| crystal | symmetry | functional | result |
|---|---|---|---|
| triclinic BiNbO4 | - | DFT-r2SCAN | n(O 2p) per atom summed over filled states 4.9; barycentre of the filled part of the O 2p band referenced to the valence band edge Ev -2.67 eV |
| Sn3Te2Se | C2/c | r²SCAN+rVV10 | n(Sn 5s) per atom summed over filled states 1.9; Sn 5s-band center vs. EF (occupied states) -6.64 eV; n(Sn 5p) per atom summed over filled states 1.9; n(Te 5s) per atom summed over filled states 1.8; Te 5s-band center vs. EF (occupied states) -11.89 eV; n(Te 5p) per atom summed over filled states 4.3 |
| Fe3Ni7 | C2/m | DFT-r2SCAN | n(Fe 3d) per atom summed over filled states 6.6; Fe 3d-band center vs. EF (occupied states) -3.64 eV; n(Ni 3d) per atom summed over filled states 8.8; Ni 3d-band center vs. EF (occupied states) -2.47 eV |
| Cu2Te2Se | P-1 | DFT-r2SCAN | n(Cu 3d) per atom summed over filled states 9.7; Cu 3d-band center vs. EF (occupied states) -2.56 eV; n(Te 5s) per atom summed over filled states 1.9; Te 5s-band center vs. EF (occupied states) -11.68 eV; n(Te 5p) per atom summed over filled states 4.2; Te 5p-band center vs. EF (occupied states) -3.43 eV |
| BiScV2O8 | P-3m1 | DFT-r2SCAN | n(V 3d) per atom summed over filled states 2.9; barycentre of the filled part of the V 3d band referenced to the valence band edge Ev -3.27 eV; n(O 2p) per atom summed over filled states 4.8; barycentre of the filled part of the O 2p band referenced to the valence band edge Ev -2.35 eV |
| C4H10ClN | Pnma | r²SCAN+rVV10 | n(Cl 3p) per atom summed over filled states 5.7; barycentre of the filled part of the Cl 3p band referenced to the valence band edge Ev -0.25 eV |
| Na2Ce2US6 | C2/m | r²SCAN+rVV10 | n(Ce 5d) per atom summed over filled states 1.7; n(Ce 4f) per atom summed over filled states 1.2; barycentre of the filled part of the Ce 4f band referenced to the valence band edge Ev -0.34 eV; n(U 6d) per atom summed over filled states 2.3; n(U 5f) per atom summed over filled states 2.8; barycentre of the filled part of the U 5f band referenced to the valence band edge Ev -1.42 eV |
| Bi2Cu2ScO4Se2 | I4/mmm | r²SCAN+rVV10 | n(Sc 3d) per atom summed over filled states 1.1; Sc 3d-band center vs. EF (occupied states) -4.11 eV; n(O 2p) per atom summed over filled states 5.0; O 2p-band center vs. EF (occupied states) -3.85 eV; n(Se 4p) per atom summed over filled states 4.8; Se 4p-band center vs. EF (occupied states) -3.41 eV |
| IrSi64 | P-43m | DFT-r2SCAN | n(Ir 5d) per atom summed over filled states 8.3; Ir 5d-band center vs. EF (occupied states) -3.38 eV; n(Si 3p) per atom summed over filled states 2.8; Si 3p-band center vs. EF (occupied states) -4.01 eV |
| Sn5SbSe7 | Cmcm | r²SCAN+rVV10 | n(Se 4p) per atom summed over filled states 4.5; Se 4p-band center vs. EF (occupied states) -3.18 eV |
| K3Ce2AcSe6 | C2/m | r²SCAN+rVV10 | n(K 3p) per atom summed over filled states 6.0; barycentre of the filled part of the K 3p band referenced to the valence band edge Ev -14.25 eV; n(Ce 5d) per atom summed over filled states 1.7; n(Ce 4f) per atom summed over filled states 1.2; barycentre of the filled part of the Ce 4f band referenced to the valence band edge Ev -0.21 eV; n(Ac 6d) per atom summed over filled states 1.8 |
| RbLiCu2Cl4 | I222 | r²SCAN+rVV10 | n(Rb 4p) per atom summed over filled states 6.0; barycentre of the filled part of the Rb 4p band referenced to the valence band edge Ev -10.64 eV; n(Cu 3d) per atom summed over filled states 9.8; barycentre of the filled part of the Cu 3d band referenced to the valence band edge Ev -1.36 eV; n(Cl 3p) per atom summed over filled states 5.7; barycentre of the filled part of the Cl 3p band referenced to the valence band edge Ev -4.01 eV |
| Al3TiN4 | Pm-3m | DFT-r2SCAN | n(Al 3p) per atom summed over filled states 0.8; Al 3p-band center vs. EF (occupied states) -7.48 eV; n(Ti 3d) per atom summed over filled states 2.5; Ti 3d-band center vs. EF (occupied states) -4.37 eV; n(N 2p) per atom summed over filled states 4.5; N 2p-band center vs. EF (occupied states) -6.18 eV |
| ThNBr | P4/nmm | r²SCAN+rVV10 | n(Br 4p) per atom summed over filled states 5.3; barycentre of the filled part of the Br 4p band referenced to the valence band edge Ev -2.88 eV |
| Ca2Fe3B5 | C2 | DFT-r2SCAN | n(Fe 3d) per atom summed over filled states 6.9; Fe 3d-band center vs. EF (occupied states) -2.36 eV; n(B 2p) per atom summed over filled states 2.7; B 2p-band center vs. EF (occupied states) -3.85 eV |
| Zr2RhCu | Amm2 | DFT-r2SCAN | n(Zr 4d) per atom summed over filled states 3.0; Zr 4d-band center vs. EF (occupied states) -2.29 eV; n(Rh 4d) per atom summed over filled states 8.3; Rh 4d-band center vs. EF (occupied states) -3.14 eV; n(Cu 3d) per atom summed over filled states 9.6; Cu 3d-band center vs. EF (occupied states) -3.74 eV |